Computed values

C2H6AlCl3Se [Pbcm] by r2SCAN+rVV10 → E_hull 36 meV/atom, cohesive energy (E_coh) 3.75 eV atom⁻¹, crystallographic density Dx 2.04 g/cm³
GaCmTeO6 [P-31c] by DFT (r2SCAN) → E_hull 0.0 meV/atom, cohesive energy (E_coh) 5.04 eV atom⁻¹, crystallographic density Dx 7.74 g/cm³, total magnetization 0.00 μB per formula unit, spin-orbit-corrected formation energy per atom -2.137 eV atom⁻¹
CsNaAgF6 [C2] by DFT (r2SCAN) → E_hull 31 meV/atom, cohesive energy (E_coh) 3.06 eV atom⁻¹, crystallographic density Dx 3.45 g/cm³
Rb3InH6 [Cmc21] by DFT (r2SCAN) → E_hull 61 meV/atom, cohesive energy (E_coh) 2.00 eV atom⁻¹, crystallographic density Dx 2.69 g/cm³
MgGa2Cl6 [C2/c] by r2SCAN+rVV10 → E_hull 65 meV/atom, cohesive energy (E_coh) 3.27 eV atom⁻¹, crystallographic density Dx 2.75 g/cm³
V2(PO4)3 [P-1] by r2SCAN+U → E_hull 25 meV/atom, crystallographic density Dx 2.99 g/cm³
CuSb2Xe4F20 [I-4] by r2SCAN+U+rVV10 → E_hull 0.0 meV/atom, crystallographic density Dx 4.24 g/cm³, spin-orbit-corrected formation energy per atom -1.625 eV atom⁻¹
ordered Hf0.5Ti0.5SiO4 [I-4m2] by DFT (r2SCAN) → E_hull 79 meV/atom, cohesive energy (E_coh) 6.83 eV atom⁻¹, crystallographic density Dx 5.54 g/cm³, spin-orbit-corrected formation energy per atom -3.232 eV atom⁻¹
ZrW2O8 [P213] by DFT (r2SCAN) → E_hull 47 meV/atom, cohesive energy (E_coh) 6.69 eV atom⁻¹, crystallographic density Dx 4.99 g/cm³, spin-orbit-corrected formation energy per atom -2.646 eV atom⁻¹ [expt.: density 5.072 g/cm³]
Y3CuSiS7 [P63] by DFT (r2SCAN) → E_hull 0.0 meV/atom, cohesive energy (E_coh) 5.24 eV atom⁻¹, crystallographic density Dx 4.01 g/cm³ [expt.: density 4.069 g/cm³ (hexagonal, X-ray density)]
Ba3Cu3Sc4O12 [I4/mcm] by DFT (r2SCAN) → E_hull 0.0 meV/atom, cohesive energy (E_coh) 5.88 eV atom⁻¹, crystallographic density Dx 5.44 g/cm³
NiMn5O4(BO3)2 [Pmc21] by r2SCAN+U → E_hull 12 meV/atom, crystallographic density Dx 4.69 g/cm³
Ba2Eu2ZnPtO8 [Pnma] by DFT (r2SCAN) → E_hull 0.0 meV/atom, cohesive energy (E_coh) 5.16 eV atom⁻¹, crystallographic density Dx 7.99 g/cm³, spin-orbit-corrected formation energy per atom -2.436 eV atom⁻¹
TiF4 [I4/mmm] by r2SCAN+rVV10 → E_hull 48 meV/atom, cohesive energy (E_coh) 5.30 eV atom⁻¹, crystallographic density Dx 3.50 g/cm³ [expt.: TiF4 (Pnma): cohesive energy 5.06 eV per atom (heats of formation), density 2.798 g/cm³ (293.7 K)]
(ClO2)RhF5 [P21/c] by r2SCAN+rVV10 → E_hull 0.0 meV/atom, cohesive energy (E_coh) 3.01 eV atom⁻¹, crystallographic density Dx 3.78 g/cm³
BaCu4Se3 [Cmcm] by DFT (r2SCAN) → E_hull 9 meV/atom, cohesive energy (E_coh) 3.86 eV atom⁻¹, crystallographic density Dx 6.52 g/cm³
Na4PmTm3Te8 [R-3m] by r2SCAN+rVV10 (remark: 4f levels left out) → E_hull 4 meV/atom, crystallographic density Dx 5.94 g/cm³, spin-orbit-corrected formation energy per atom -1.535 eV atom⁻¹
CuAu2InO6 [C2/c] by r2SCAN+U+rVV10 → E_hull 64 meV/atom, crystallographic density Dx 8.75 g/cm³, spin-orbit-corrected formation energy per atom -0.721 eV atom⁻¹
K3Mg2MnF9 [P-3m1] by r2SCAN+U → E_hull 1 meV/atom, crystallographic density Dx 3.27 g/cm³
Zn2Fe2OTe3 [P-4m2] by DFT (r2SCAN) → E_hull 330 meV/atom, cohesive energy (E_coh) 3.09 eV atom⁻¹, crystallographic density Dx 5.81 g/cm³, spin-orbit-corrected formation energy per atom -0.339 eV atom⁻¹
C6H10Cl2N2O [P-1] by r2SCAN+rVV10 → E_hull 164 meV/atom, cohesive energy (E_coh) 4.42 eV atom⁻¹, crystallographic density Dx 1.61 g/cm³
PdGa2Br8 [C2/m] by r2SCAN+rVV10 → E_hull 1 meV/atom, cohesive energy (E_coh) 2.80 eV atom⁻¹, crystallographic density Dx 4.31 g/cm³
C17H12O4 [P-1] by r2SCAN+rVV10 → E_hull 208 meV/atom, cohesive energy (E_coh) 5.39 eV atom⁻¹, crystallographic density Dx 1.47 g/cm³
LiZnPS4 [I-4] by DFT (r2SCAN) → E_hull 0.0 meV/atom, cohesive energy (E_coh) 3.40 eV atom⁻¹, crystallographic density Dx 2.57 g/cm³
C8H10K4O13 [C2] by r2SCAN+rVV10 → E_hull 124 meV/atom, cohesive energy (E_coh) 4.75 eV atom⁻¹, crystallographic density Dx 2.07 g/cm³
NaZn2InCl6 [C2/c] by r2SCAN+rVV10 → E_hull 41 meV/atom, cohesive energy (E_coh) 2.95 eV atom⁻¹, crystallographic density Dx 2.97 g/cm³
BaCa2O3 [P-3m1] by DFT (r2SCAN) → E_hull 88 meV/atom, cohesive energy (E_coh) 5.43 eV atom⁻¹, crystallographic density Dx 4.58 g/cm³
La3AuO6 [P2/m] by DFT (r2SCAN) → E_hull 0.0 meV/atom, cohesive energy (E_coh) 6.14 eV atom⁻¹, crystallographic density Dx 7.59 g/cm³, spin-orbit-corrected formation energy per atom -2.928 eV atom⁻¹
CrPTeS3 [C2/m] by r2SCAN+rVV10 → E_hull 70 meV/atom, cohesive energy (E_coh) 3.65 eV atom⁻¹, crystallographic density Dx 3.65 g/cm³, spin-orbit-corrected formation energy per atom -0.480 eV atom⁻¹
CaSnS2 [P21/m] by r2SCAN+rVV10 → E_hull 51 meV/atom, cohesive energy (E_coh) 4.41 eV atom⁻¹, crystallographic density Dx 3.91 g/cm³, spin-orbit-corrected formation energy per atom -1.447 eV atom⁻¹
RbTlCdBr4 [P21/m] by r2SCAN+rVV10 → E_hull 49 meV/atom, cohesive energy (E_coh) 2.76 eV atom⁻¹, crystallographic density Dx 4.85 g/cm³, spin-orbit-corrected formation energy per atom -1.240 eV atom⁻¹
V3SBr4Cl3 [Cm] by r2SCAN+U+rVV10 → E_hull 34 meV/atom, crystallographic density Dx 3.83 g/cm³